Calculated properties

formula & space group & system & method & remark & result \\
\hline
chalcopyrite silver aluminum sulfide & - & Ag(i) & DD-RSH-CAM & further charges may be stable & (+/-) CTL above the VBM 3.58 eV; (+/-) CTL below the CBM 0.27 eV \\
monoclinic wolframite scandium niobate & - & Mg(Sc) & DD-RSH-CAM & further charges may be stable & (3+/0) CTL above the VBM 1.56 eV; (3+/0) CTL below the CBM 4.75 eV; (0/-) CTL above the VBM 1.86 eV; (0/-) CTL below the CBM 4.45 eV \\
monoclinic NaVO2F2 & P21 & Cl(O), site 2a at 0.22 0.04 0.56 & DD-RSH-CAM & further charges may be stable & (+/0) CTL above the VBM 2.40 eV; (+/0) CTL below the CBM 3.82 eV \\
monoclinic zirconium titanium oxide (Zr5Ti7O24) & Pc & Eu(Zr), site 2a at 0.78 0.25 0.72 & r2SCAN with HSE06 band edges & further charges may be stable & (2+/+) CTL above the VBM 0.82 eV; (2+/+) CTL below the CBM 4.02 eV; (+/0) CTL above the VBM 0.83 eV; (+/0) CTL below the CBM 4.00 eV; (0/-) CTL above the VBM 0.92 eV; (0/-) CTL below the CBM 3.92 eV \\